First-principles data

Calculations on Mg3 Rh13 (Amm2) with r2SCAN meta-GGA yield a number of electrons in occupied 4d states per Rh atom of 8.3 and a Rh 4d-band center vs. E_F (occupied states) of -2.88 eV.
Calculations on Ag1 Al4 Rh1 Y2 (Amm2) with r2SCAN meta-GGA yield a hyperbolic bandwidth of 0.00 eV and an average imaginary part of the interband relative permittivity (800–2500 nm) of 28.
Calculations on PrBr3 (P63/m) with r2SCAN+rVV10 yield an average atomic basin volume of praseodymium from Bader analysis of 19.4 Å^3 and an average atomic basin volume of bromine from Bader analysis of 32.7 Å^3.
With HSE06 hybrid DFT, we obtain for Pd5 Ru1 (P-62m) a lowest zone-centre optic mode frequency (negative when imaginary) of -287.4 1/cm.
With r2SCAN+rVV10, we obtain for Y6As5Te (C2/m) a reflectance at 450 nm of 36 %, a reflectance at 550 nm of 37 %, a reflectance at 633 nm of 34 % and a reflectance at 650 nm of 34 %.
Calculations on P42/mnm magnesium hydride (110) covered by Pnma molybdenum trioxide (100) with r2SCAN+rVV10 with HSE06 band edges yield a barrier height for holes going from MoO3 to MgH2 of -2.27 eV and a barrier height for electrons going from MgH2 to MoO3 of -3.94 eV.
With GGA-PBEsol, we obtain for Mg1 Rh1 Ru1 Si1 (F-43m) an elastic stiffness coefficient c44 of 92.44 GPa, an unscreened plasma energy averaged over polarisation directions of 6.120 eV, a product of resistivity and electron mean free path, averaged over directions of 10.85 10⁻¹⁶ Ω m², a ν (Hill average) of 0.286, a longitudinal acoustic velocity (polycrystalline average) of 6.509 km s⁻¹ and a polycrystalline transverse sound velocity of 3.566 km s⁻¹.
With r2SCAN meta-GGA, we obtain for Ca5Cd3 (P4/mmm) a maximum ρλ over the transport axes of 14.8 ×10⁻¹⁶ Ω m².
Calculations on Al2 Ir1 O6 (P-31m) with HSE06 hybrid DFT yield a calculated E_gap of 0.79 eV.
With r2SCAN meta-GGA, we obtain for orthorhombic antiperovskite Ba3SiO(100) a VBM depth below vacuum of 1.68 eV.
Calculations on Ba5 I2 O9 Ta2 (P63/mmc) with r2SCAN meta-GGA yield a mean atomic volume of 23.3 Å³ per atom.
With r2SCAN meta-GGA, we obtain for Al1 Ge1 O3 (P-31m) (at 300 K) a lattice thermal conductivity κ_L of 45 W/mK, an isotopically pure lattice thermal conductivity of 46 W/mK, a lattice thermal conductivity at a crystallite size of 100 nm of 17 W/mK, a thermal diffusivity due to phonons of 19 mm²/s, a C_V/V of 2.40 MJ/(m³ K) and a heat-capacity-weighted relative anharmonic linewidth (% of phonon frequency) of 0.59.
With r2SCAN+rVV10, we obtain for Au1 Rb1 Te3 Y1 (Cmcm) a D(E_F) with spin-orbit interaction of 0.40 per eV per atom.
Calculations on ScOF (P21/c) with r2SCAN meta-GGA yield a stiffness matrix element C44 of 73.7 GPa, a stiffness matrix element C55 of 39.5 GPa, a stiffness matrix element C66 of 59.2 GPa, a stiffness matrix element C15 of -11.9 GPa, a stiffness matrix element C25 of -4.8 GPa and a stiffness matrix element C35 of -41.7 GPa.
Calculations on Cd1 Mo3 O12 Th1 (P63/m) with r2SCAN meta-GGA yield an electron effective mass m_n* (density of states) of 9.8 m_e, a N_C (300 K) of 7.7e+20 per cm³, a CB1–CB2 separation of 0.00 eV, a hole effective mass of 15 m_e, a hole density-of-states effective mass of 16 m_e and a 300 K effective density of valence-band states N_V of 1.7e+21 per cm³.
With r2SCAN with HSE06 band edges, we obtain for Gd on AlAs(001) (remark: this method failed a lab check: a barrier's change between two contacts on one III–V crystal; this method failed a lab check: a barrier's change between two nitrides or other such compounds on Si or Ge; 4f levels left out) a φ_Bn of 0.42 eV and a φ_Bp of 1.57 eV.
Calculations on I4/mmm Pt2Si(100) on P4/nmm SnO(001) with r2SCAN+rVV10 (remark: this method failed a lab check: work of separation) yield a work of interfacial separation of 1.44 J/m².
With r2SCAN meta-GGA, we obtain for La3 S7 Sc2 (C2/m) a maximum ρλ over the transport axes of 423 ×10⁻¹⁶ Ω m².
As measured, unstrained Li2O (Fm-3m) has a static permittivity of 6 (at 7-15 GHz, before irradiation, microwave cavity perturbation). With r2SCAN+D3(BJ)-ATM, we obtain for Li2O (P42/mnm) (-1.2% biaxial strain in the (110) plane) an ε_s of 7.1.
With r2SCAN meta-GGA, we obtain for NaBa2SrTi2Ta2O12 (R-3m) a ΔE_f of -3.24 eV atom⁻¹.
With r2SCAN meta-GGA, we obtain for Zr4Ti3 (P63/m) a L* of 82, an a* value of -1, a colour coordinate b* of 1 and a colour coordinate C* (CIELAB) of 2.
Calculations on C6Br4O6Ru2 (C2/m) (+2.4% shear strain between [100] and [010]) with HSE06+D3 (remark: doubtful) yield a hole eff. mass (directional harmonic avg.) of 5.048 m_e.
Measurements on Zn2SiO4 (R-3) find a formation enthalpy of -1636.7 kJ/mol (298 K). Calculations on Zn2SiO4-III (Pnma) with r2SCAN meta-GGA yield a ΔE_f of -2.25 eV atom⁻¹.
With PBEsol+SOC, we obtain for corundum-type V2O3 (R-3c) a magnetic moment per atom of 0.48 Bohr magnetons per atom.
With r2SCAN with HSE06 band edges, we obtain for niobium diboride on diamond(111) (remark: this method failed its lab check) a φ_Bn of 4.09 eV and a φ_Bp of 1.21 eV.
Calculations on Ag2InBSe4 (I-4) (at 300 K) with r2SCAN meta-GGA yield a phonon thermal conductivity along the a axis of 0.57 W/mK, a phonon thermal conductivity along b of 0.57 W/mK and a κ_L along c of 0.44 W/mK.
Calculations on Fe4 Ge2 Yb1 (P42/mnm) with r2SCAN meta-GGA yield a plasma frequency of 3.51 eV, a Fermi velocity v_F (rms) of 3.31 ×10⁵ m/s, a figure of merit ρ_0λ of 15.6 ×10⁻¹⁶ Ω m², an ω_p,min of 3.28 eV, a maximum plasma energy ħω_p of 3.92 eV and a ρλ product along the best axis of 11.8 ×10⁻¹⁶ Ω m².
With GGA-PBEsol, we obtain for Br2 Fe1 I2 Li1 (C2) (+1.5% biaxial strain in the (001) plane) a mean atomic volume of 34.2 Å³ per atom.
Calculations on Al2 Si1 Ta1 (I4/mmm) with r2SCAN meta-GGA yield a ρ of 7.25 g/cm³, a cohesive energy per atom of 5.18 eV atom⁻¹ and a density of states at the Fermi level of 0.342 per eV per atom.
Calculations on Al1 Pt3 (P4/mbm) with r2SCAN meta-GGA yield a mean net atomic charge of Pt from Bader analysis of -0.74 e and a mean net atomic charge of Al from Bader analysis of 2.22 e.
Calculations on Ba1 Br1 Cl1 H1 (Pm) (-1% biaxial strain in the (001) plane) with DFT-LDA yield a calculated E_gap of 4.73 eV.
Calculations on Ag5 Te6 (C2/m) with r2SCAN+rVV10 yield an Ag-4d N(E_F) per eV per Ag atom of 0.15, a Te-5s N(E_F) per eV per Te atom of 0.010 and a Te-5p N(E_F) per eV per Te atom of 0.85.